Mn₅Si₃O₁₂ (I4₁/a)
functional: r²SCAN+U
magnetic moment: 1.15 Bohr magnetons per atom

BaHgSn (P6₃/mmc), (0001) slab, top layer half a plane of Ba, then HgSn
functional: r²SCAN
WF: 1.44 eV

Ti₂TaMo₃ (P4mm), (110) slab, film 4.4 angstroms in thickness
functional: HSE
density of states within about 0.2 eV of the Fermi energy: 0.855 states/eV per atom

CuFeICl₃ (P1)
functional: r²SCAN+U+rVV10
conduction-band effective mass: 10.00 mₑ

Pnma Sr₃SiO(100) on a F4̄3m CdS(110) substrate
functional: r²SCAN+rVV10
ideal work of separation: 1.48 J/m²
shortest nearest-neighbor distance across the interface: 2.49 angstrom
interface dipole: -2.81 eV

KNi₂O₄ (P1̄)
functional: r²SCAN+U
magnetic moment: 0.00 Bohr magnetons per atom

MgNbMoO₆ (P4₂nm)
functional: r²SCAN + spin-orbit coupling
spin-only magnetisation: 0.12 T

Ta₅Sn (Cmmm)
functional: DFT-LDA
density of states within about 0.2 eV of the Fermi energy: 0.755 states/eV per atom

MnInGaO₄ (Imma)
functional: r²SCAN+U
elastic modulus c11: 259 GPa
elastic modulus c12: 115 GPa
elastic modulus c13: 129 GPa
elastic modulus c22: 294 GPa
elastic modulus c23: 145 GPa
elastic modulus c33: 255 GPa

CaNb₂O(P₄O₁₃)(P₂O₇) (C2/m), (110) slab, top layer 2 O (out of 3 O), then O (out of 3 O) and 2 P, from the bulk band edges
functional: HSE
CBM depth below vacuum: 6.58 eV

C16H14CdN4O2Se2 (P21/c)
functional: r²SCAN+rVV10
DOS effective mass md* of the conduction band: 2.8 mₑ
Nc at 300 K: 1.2e+20 per cm³
energy separation between the two lowest conduction bands: 0.00 eV
effective mass of a hole (m*h): 8.6 mₑ
mdh*: 6.6 mₑ
Nv at 300 K: 4.3e+20 per cm³

Zr₂NbAl₂ (P4/mbm)
functional: r²SCAN
number of electrons in occupied 4d states per Zr atom: 3.1
occupied Zr 4d band center relative to the Fermi level: -1.39 eV
number of electrons in occupied 4d states per Nb atom: 4.1
occupied Nb 4d band center relative to the Fermi level: -1.24 eV
number of electrons in occupied 3p states per Al atom: 2.3
occupied Al 3p band center relative to the Fermi level: -1.94 eV

Gd(OH)₂Cl (P2₁/m)
functional: r²SCAN
elastic modulus c11: 95.9 GPa
elastic modulus c12: 47.6 GPa
elastic modulus c13: 18.3 GPa
elastic modulus c22: 146 GPa
elastic modulus c23: 50.6 GPa
elastic modulus c33: 95.2 GPa

YFe₂Al (Pmma)
functional: r²SCAN
mean Y Bader volume: 16.4 Å^3
mean Fe Bader volume: 16.0 Å^3
mean Al Bader volume: 21.0 Å^3

rubidium monophosphide (Pnma)
functional: r²SCAN+rVV10
first-neighbor distance r(P–P): 2.29 angstrom
distance between the nearest rubidium and phosphorus atoms: 3.44 angstrom

Y₃TiN₄ (Cmmm), at the lattice parameters of Y₃ZrN₄
functional: GGA-PBEsol
density of states within about 0.2 eV of the Fermi energy: 0.209 states/eV per atom

CuZnGa₂ (Cmcm), -3% biaxial strain parallel to (010), zero out-of-plane strain
functional: r²SCAN
density of states within about 0.2 eV of the Fermi energy: 0.230 states/eV per atom
E_strained − E_unstrained: 19.45 meV per atom
average in-plane stress (σxx + σyy)/2 (tensile > 0): -7.156 GPa

Ni₅(SeO₃)₄Br₂ (P1̄)
functional: r²SCAN+DMFT at 600 K
relative DMFT spectral weight of the magnetic ions at the poorer gap edge (taken as 0 for no gap or a gap set by a wide band): 47 %

La₂Ni₄GaGe₃ (P4̄m2)
functional: r²SCAN
volume: 17.1 Å³ per atom

NiCu₂Au (I4/mmm)
functional: r²SCAN
distance between the nearest copper and gold atoms: 2.61 angstrom
distance between the nearest nickel and copper atoms: 2.61 angstrom

chalcopyrite copper gallium selenide (I4̄2d), conduction electrons
functional: r²SCAN + spin-orbit coupling
remark: The undoped crystal's own electrons and holes change the coefficient by 10 μV/K or more up to 10¹⁸ per cm³ at 900 K, and the second set's often at heavier doping and lower temperature too. Those values hang on the gap, and on giving electrons and holes the same relaxation time. r2SCAN usually makes a gap too narrow. HSE06 gives these bands a gap of 1.30 eV
S (900 K, doping 1e+18 cm⁻³): -263 μV/K
S (900 K, doping 1e+19 cm⁻³): -163 μV/K
S (900 K, doping 1e+20 cm⁻³): -70 μV/K

Li2ZnSnSe4 (Pc), Cr on Sn's site
functional: HSE
acceptor level (0/-) above Ev: 1.35 eV
acceptor level (0/-) below Ec: 1.23 eV
double acceptor level (-/2-) above Ev: 2.43 eV
double acceptor level (-/2-) below Ec: 0.14 eV

AgAuP₂O₄ (Pm), (2,2) superlattice
functional: rev-vdW-DF2
volume: 15.3 Å³ per atom

Cu3Au-type ScPt₃
functional: r²SCAN
remark: metallic, and in good metals electrons carry most of the heat
electronic contribution to the thermal conductivity at 300 K (Wiedemann–Franz law): 45 W m-1 K-1
bulk/shear modulus ratio: 2.25
speed of sound (longitudinal): 4.58 km s⁻¹
transverse sound velocity: 2.42 km s⁻¹
mean sound speed: 2.70 km s⁻¹
Debye temperature θD: 321 K
theoretical minimum κL: 0.83 W m-1 K-1